First-principles data

Within r2SCAN, Li$_5$AsS$_4$Cl$_2$ in Amm2, #38 is found to have a unit-cell volume (Z = 2) of 458.6 Å³. Within r2SCAN, Sc$_{32}$IrSb$_{31}$ in Im$\bar{3}$m, #229 is found to have a cell volume of 3011 Å³, a number of formula units Z of 2 and a volume per atom of 23.52 Å³. Within PET-OMat-S (machine-learned potential), Pb$_3$SSe$_2$ in C2/m, #12 is found to have a unit-cell volume of 348.1 Å³ and a number of atoms in the cell of 12. Within r²SCAN+D4, P$_2$BrCl$_7$ in Cm, #8 is found to have a unit cell volume of 609.0 Å³ and a number of formula units Z of 2. Within MACE-MPA-0 (machine-learned potential), Sm3S4 in I-43d is found to have a unit cell volume of 610.2 Å³ and a number of atoms in the cell of 28. AgCdVSO3 in P1 was studied in PBEsol, where its volume of the unit cell (7 atoms) equals 121.2 Å³ and its volume per atom equals 17.32 Å³. MgTa$_2$S$_4$ in Pnnm, #58 was studied in r2SCAN, where its volume of the unit cell equals 250.3 Å³ and its number of atoms in the cell equals 14. Ba$_2$Zn$_3$Ge$_5$ in P$\bar{4}$m2, #115 was studied in r2SCAN, where its cell volume equals 221.8 Å³, its number of atoms in the cell equals 10 and its volume per atom equals 22.18 Å³.